First-principles data

With r²SCAN, we obtain for Fe3Pd3Pt2 (space group Pmmm) a N_3d(E<sub>F</sub>) of Fe in states/(eV·Fe atom) of 0.68, a N_4d(E<sub>F</sub>) of Pd in states/(eV·Pd atom) of 0.26 and a N_5d(E<sub>F</sub>) of Pt in states/(eV·Pt atom) of 0.23.

With r²SCAN, we obtain for VPd<sub>3</sub>Pt<sub>4</sub> (space group I4/mmm, #139) a N_3d(E<sub>F</sub>) of V in states/(eV·V atom) of 1.45, a N_4d(E<sub>F</sub>) of Pd in states/(eV·Pd atom) of 1.23 and a N_5d(E<sub>F</sub>) of Pt in states/(eV·Pt atom) of 1.04.